Simulation summary

Q: What does r²SCAN give for tetragonal Cr₂Mn in I4/mmm?
A: The shortest Cr–Cr bond length is 2.61 Å and the closest Cr–Mn contact distance is 2.63 Å.

Q: What does r²SCAN give for monoclinic Rb₂Ga₂Si₃O₁₀ in C2?
A: The closest Si–O contact distance is 1.61 Å, the closest Ga–O contact distance is 1.82 Å and the closest Rb–O contact distance is 2.89 Å.

Task: estimate the r²SCAN result for monoclinic Nb₂Mn₃Ir in C2/m.
Answer: shortest Mn–Mn bond length 2.49 Å, closest Mn–Ir contact distance 2.54 Å and closest Nb–Ir contact distance 2.92 Å

Q: What does r²SCAN give for Fe2PdPt in P4/mmm?
A: The closest Fe–Pd contact distance is 2.68 Å and the closest Fe–Pt contact distance is 2.68 Å.